We ran HSE03 on Sc2AsTe [#12] and found that its unit cell volume (8 atoms) is 181.9 Å³ and its volume per atom is 22.74 Å³.
When intermetallic LaAg2 [#191] is calculated with DFT (r2SCAN), the volume of the conventional unit cell (3 atoms) is 74.13 Å³ and the volume per atom is 24.71 Å³.
When Hg2SnGeAs2P2 [#5] is calculated with DFT-LDA, the cell volume V is 388.9 Å³ and the number of atoms in the cell is 16.
When intermetallic FeCoNi6 [#123] is calculated with DFT (PBE), the cell volume V is 88.16 Å³ and the number of atoms in the cell is 8.
When Ba2Sr2P2O [#139] is calculated with DFT (PBEsol), the cell volume is 385.3 Å³ and the number of formula units Z is 2.
We ran MACE-MPA-0 (machine-learned potential) on Mg3Zn5S3O2SeTe2 [#25] and found that its unit cell volume (Z = 1) is 335.3 Å³.
When intermetallic IrCu4Al5 [#12] is calculated with DFT (PBEsol), the unit cell volume (Z = 2) is 278.7 Å³.
When Nb4AlGa [Cmmm] is calculated with DFT (r2SCAN), the unit cell volume (12 atoms) is 207.0 Å³.
When Sc2Cr2O7 [C2/m] is calculated with r²SCAN+U, the unit-cell volume (Z = 2) is 275.2 Å³.
We ran DFT (PBEsol) on LaNi2As2 (lanthanum nickel arsenide) [#69] and found that its volume of the conventional unit cell is 334.4 Å³, its number of formula units Z is 4 and its volume per atom is 16.72 Å³.
When alpha-gallium fluoride is calculated with DFT-LDA, the unit cell volume (hexagonal axes) is 259.1 Å³ and the number of formula units Z is 6.
We ran hybrid DFT (HSE06) on intermetallic Fe2Pd3Ni3 [#47] (remark: doubtful: it relaxed to a cell whose proportions differ from the given one's by over 8%) and found that its cell volume is 106.8 Å³ and its number of atoms in the cell is 8.
We ran PET-OMat-S (machine-learned potential) on YbAg2Si2 (ytterbium silver silicide) [#69] and found that its unit-cell volume is 365.0 Å³ and its number of atoms in the cell is 20.
When CuAu-ordered GaAlAs2 [#115] is calculated with DFT-LDA, the cell volume is 89.43 Å³ and the number of atoms in the cell is 4.
We ran optB86b-vdW on LiAlNb2Se4Cl3 [R3] and found that its unit cell volume (hexagonal axes, Z = 6) is 1668 Å³.
We ran DFT (PBE) on rutile-type tungsten dioxide and found that its unit cell volume is 67.42 Å³ and its number of formula units Z is 2.
When Hf2Au3 [I4/mmm] is calculated with PET-OMat-S (machine-learned potential), the volume of the conventional unit cell (10 atoms) is 191.6 Å³.
We ran MACE-MPA-0 (machine-learned potential) on KO2Cl [#15] and found that its conventional cell volume is 342.1 Å³ and its number of atoms in the cell is 16.
We ran DFT (PBEsol) on Cs4AgAu3O4 (cesium silver gold oxide) [#42] and found that its unit cell volume is 1253 Å³, its number of atoms in the cell is 48 and its volume per atom is 26.11 Å³.
We ran PET-OMat-S (machine-learned potential) on Cd5S3Se2 [#160] and found that its volume of the unit cell (hexagonal axes) is 828.3 Å³ and its number of formula units Z is 3.
We ran r²SCAN+rVV10 on C2H5CuINS [#159] and found that its unit cell volume is 937.2 Å³, its number of atoms in the cell is 66 and its volume per atom is 14.20 Å³.
We ran DFT (PBE) on BaMgGe (barium magnesium germanide) [#129] and found that its unit cell volume (Z = 2) is 174.5 Å³.
We ran DFT (PBE) on GdC2 [I4/mmm] and found that its cell volume V (6 atoms) is 87.48 Å³.
When T1-phase sodium niobate [#63] is calculated with DFT (r2SCAN), the unit-cell volume (40 atoms) is 470.3 Å³.